Computed values

Within r²SCAN+rVV10, ordered SBr0.5Cl0.5 in P1 is found to have an electron effective mass of 2.00 m_e.
Within PBEsol, RbTaSI3Cl in P1 (remark: doubtful) is found to have an electron effective mass of 1.41 m_e.
LiO2Sc in I41/amd was studied in r2SCAN, where its electron effective mass equals 0.75 m_e.
Within HSE06+D3, C18H24N2O4 in P-1 (at 2 gigapascals) (remark: doubtful) is found to have an electron effective mass of 1.03 m_e.
FeO6PaTc in P-31c was studied in r²SCAN+U, where its electron effective mass equals 2.30 m_e.
Within r2SCAN, Cs6Au4BrCl in I4/mmm (remark: doubtful) is found to have an electron effective mass of 0.50 m_e.
Within SCAN+rVV10, Al4P3ScSe3 in Pmm2 is found to have an electron effective mass of 0.58 m_e.
BeSb2Si in I-42d was studied in PBEsol, where its electron effective mass equals 0.29 m_e.
Within r2SCAN, C8H7ClO2Ru in P-1 ((001)-plane biaxial strain: +3%, cell clamped out of plane) is found to have an electron effective mass of 2.94 m_e.
Within HSE06 with spin-orbit coupling where it matters, over all directions, GeTe2 in I-42d is found to have an electron effective mass of 0.44 m_e.
Within MS2, MoO8Ta2 in Cmm2 (remark: doubtful) is found to have an electron effective mass of 3.58 m_e.
Within TASK, ordered Mg0.5Cd0.5Cl in P63/mmc is found to have an electron effective mass of 0.16 m_e.
Within r²SCAN+U+rVV10, Ag2Cl6HgMn in R3 is found to have an electron effective mass of 0.52 m_e.
SbOBr in P4/nmm (+3% biaxial strain in the (001) plane) was studied in r²SCAN+D3(BJ), where its electron effective mass equals 0.35 m_e.
Cs2KCmF6 in P-1 was studied in r2SCAN, where its electron effective mass equals 26.00 m_e.
BiIn2Se4 in P4/nnc was studied in r²SCAN+rVV10, where its electron effective mass equals 0.36 m_e.
RbPbIBr2 in P4/mbm was studied in r²SCAN+rVV10, where its electron effective mass equals 0.20 m_e.
Cl2Cs2I2Mg in I4/mmm was studied in HSE06, where its electron effective mass equals 0.40 m_e.
Within r2SCAN, Li4Lu2O5 in Cmmm is found to have an electron effective mass of 0.70 m_e.
Within r²SCAN+U, Ca3NiO6Ti in R-3c is found to have an electron effective mass of 14.00 m_e.
Within r²SCAN+rVV10, beta-SnSe in Cmcm is found to have an electron effective mass of 0.19 m_e.
Within r²SCAN+rVV10, AuFrMgS2 in Cmme is found to have an electron effective mass of 0.45 m_e.
AuNpSrTe3 in Cmcm was studied in r²SCAN+rVV10, where its electron effective mass equals 0.88 m_e.
Ba4Te3O in Pm-3m was studied in PBEsol, where its electron effective mass equals 0.36 m_e.